With r2SCAN meta-GGA, we obtain for TiFe2Sn (P4/mmm, no. 123) a unit-cell volume of 54.15 Å³ and a number of atoms in the cell of 4.
With r2SCAN meta-GGA, we obtain for Sr4BiTeSBr (I-4m2, no. 119) a unit-cell volume of 557.4 Å³, a number of formula units Z of 2 and a volume per atom of 34.84 Å³.
Calculations on Zr4FeRu3Co16 (P-43m, no. 215) with DFT (PBEsol) yield a unit-cell volume (Z = 1) of 297.5 Å³.
Calculations on MgPd2In3 (P6/mmm, no. 191) with vdW-DF-C09 yield a unit-cell volume (6 atoms) of 127.5 Å³.
Calculations on alpha-GaN with r2SCAN meta-GGA yield a unit-cell volume (4 atoms) of 45.48 Å³.
With DFT (PBEsol), we obtain for IrNiGe (P63/mmc, no. 194) a unit-cell volume (Z = 2) of 76.49 Å³ and a volume per atom of 12.75 Å³.
With r2SCAN meta-GGA, we obtain for NaHS (Cmcm, no. 63) a unit-cell volume (12 atoms) of 200.3 Å³ and a volume per atom of 16.69 Å³.
With EAM (force field), we obtain for Ti2Al7 (Fmmm) a unit-cell volume (36 atoms) of 631.7 Å³ and a volume per atom of 17.55 Å³.
Calculations on MnAuCuAl (F-43m, no. 216) with DFT (PBEsol) yield a unit-cell volume of 226.1 Å³, a number of atoms in the cell of 16 and a volume per atom of 14.13 Å³.
With r²SCAN+rVV10, we obtain for SrCu2SiS4 (I-42m, no. 121) a unit-cell volume (Z = 2) of 310.6 Å³.
Calculations on InGaN2 (P3m1, no. 156) with rev-vdW-DF2 yield a unit-cell volume of 54.70 Å³ and a number of formula units Z of 1.
Calculations on SnF3 (R-3, no. 148) with r2SCAN meta-GGA yield a unit-cell volume (hexagonal axes) of 409.0 Å³ and a number of atoms in the cell of 24.
Calculations on defect chalcopyrite HgIn2Te4 (I-4) with SevenNet-0+D3(BJ) (machine-learned potential) yield a unit-cell volume (Z = 2) of 483.7 Å³ and a volume per atom of 34.55 Å³.
Calculations on InVO4 (I41/a, no. 88) with DFT (PBEsol) yield a unit-cell volume of 261.6 Å³ and a number of formula units Z of 4.
Calculations on V4C2AsSe (P-6m2, no. 187) with BEEF-vdW yield a unit-cell volume (8 atoms) of 97.23 Å³.
With MACE-MPA-0 (machine-learned potential), we obtain for V4InGaC2 (P-6m2, no. 187) a unit-cell volume of 101.3 Å³ and a number of formula units Z of 1.
With DFT (PBE), we obtain for KAu3S2 (C2/m) a unit-cell volume of 678.1 Å³ and a number of atoms in the cell of 24.
Calculations on LaIr2In2 (I4/mmm, no. 139) with r2SCAN meta-GGA yield a unit-cell volume of 222.2 Å³, a number of formula units Z of 2 and a volume per atom of 22.22 Å³.
With r2SCAN meta-GGA, we obtain for Pr2NiSn6 (Amm2) a unit-cell volume (18 atoms) of 468.9 Å³.
With WC, we obtain for Tl3AgH4 (Imm2, no. 44) a unit-cell volume of 263.5 Å³, a number of formula units Z of 2 and a volume per atom of 16.47 Å³.
With HSE06+D3, we obtain for Cu2ZnGeSe2S2 (C2) a unit-cell volume (Z = 2) of 313.1 Å³ and a volume per atom of 19.57 Å³.
Calculations on UN (Fm-3m, no. 225) with DFT (PBEsol) yield a unit-cell volume (8 atoms) of 111.1 Å³.
Calculations on HoOBr (P4/nmm, no. 129) with r²SCAN+rVV10 yield a unit-cell volume of 118.5 Å³ and a number of atoms in the cell of 6.
With r2SCAN meta-GGA, we obtain for LaTiTa3O11 (C2, no. 5) a unit-cell volume (Z = 4) of 823.0 Å³ and a volume per atom of 12.86 Å³.